Simulation summary

When F on O's site next to N on O's site in rhombohedral LaAlO3 in R-3c is calculated with HSE06 hybrid DFT, the binding energy of the complex (neutral pair from neutral constituents, energy released on pairing) is 3.60 eV. When LaSr2N2 in R-3m is calculated with r2SCAN+rVV10, the ε″ (interband, 0.5 eV) is 0.00, the ε″ (interband, 0.75 eV) is 0.08, the ε″ (interband, 1 eV) is 0.51, the ε″ (interband, 1.25 eV) is 1.6, the ε″ (interband, 1.5 eV) is 3.3 and the ε″ (interband, 2 eV) is 4.6.